Calculated properties

Sr2ZrTiO6 (P4/mmm) was studied in r2SCAN, where its unit-cell volume equals 131.3 Å³ and its number of atoms in the cell equals 10. InP (No. 123) was studied in SCAN, where its conventional cell volume equals 43.05 Å³, its number of formula units Z equals 1 and its volume per atom equals 21.53 Å³. Ag2ZnSn (No. 123) was studied in r²SCAN+rVV10, where its volume of the conventional unit cell (4 atoms) equals 74.04 Å³. GeSi7 (No. 8) was studied in GFN1-xTB (tight binding), where its unit cell volume equals 356.3 Å³ and its number of formula units Z equals 2. Within SevenNet-l3i5 (machine-learned potential), LiZn3SbO6 (No. 167) is found to have a volume of the unit cell (hexagonal axes) of 797.2 Å³ and a number of formula units Z of 6. Within PET-MAD-S 1.6 (machine-learned potential), C15 LaAl2 is found to have a volume of the conventional unit cell (Z = 8) of 542.7 Å³. Within r²SCAN+U, Lu24Cu7NbO48 (No. 1) is found to have a cell volume of 982.4 Å³ and a number of atoms in the cell of 80. In3AlN3As (No. 156) was studied in PBEsol, where its cell volume V (Z = 2) equals 271.4 Å³. Within PBEsol, Ta3WC2 (P3m1) is found to have a unit cell volume of 79.70 Å³, a number of formula units Z of 1 and a volume per atom of 13.28 Å³. Within r2SCAN, Al2AsSb (P-4m2) is found to have a unit cell volume of 104.3 Å³ and a number of formula units Z of 1. ScAgZnAl (No. 216) was studied in SCAN, where its unit cell volume equals 266.8 Å³, its number of formula units Z equals 4 and its volume per atom equals 16.67 Å³. SrAgBi (P63mc) was studied in r2SCAN, where its unit cell volume (Z = 2) equals 181.3 Å³ and its volume per atom equals 30.21 Å³. La2Au6Al (No. 164) was studied in MACE-MPA-0 (machine-learned potential), where its unit cell volume (Z = 1) equals 200.0 Å³. C38-type MnGeAl was studied in r2SCAN, where its volume of the conventional unit cell equals 86.46 Å³, its number of formula units Z equals 2 and its volume per atom equals 14.41 Å³. Within r2SCAN, RbLiH2Cl4 (I222) is found to have a unit-cell volume of 363.4 Å³ and a number of formula units Z of 2. Within r2SCAN, NaHg2O2I (No. 180) is found to have a unit-cell volume of 392.4 Å³ and a number of atoms in the cell of 18. ordered Ge0.5Si0.5O2 (No. 7) was studied in SevenNet-l3i5 (machine-learned potential), where its unit cell volume (12 atoms) equals 189.4 Å³. zinc-blende BeSe (No. 216) was studied in HSE06+D3, where its conventional cell volume equals 131.1 Å³ and its number of formula units Z equals 4. RbTcH2Br8 (No. 12) was studied in r²SCAN+rVV10, where its unit-cell volume (24 atoms) equals 678.7 Å³. ThOS (No. 129) was studied in r²SCANh, where its unit-cell volume equals 106.7 Å³ and its number of formula units Z equals 2. Within HSEsol, TiNbCo5Pt (Pmm2) is found to have a cell volume (8 atoms) of 92.96 Å³. Within rev-vdW-DF2, Ti6BP2 (No. 189) is found to have a unit-cell volume (9 atoms) of 124.8 Å³. Within r2SCAN, La3Mg7Ag4 (No. 12) is found to have a cell volume of 683.2 Å³ and a number of formula units Z of 2. NiAl2 (P21/m) was studied in PBEsol, where its volume of the conventional unit cell equals 79.84 Å³ and its number of formula units Z equals 2.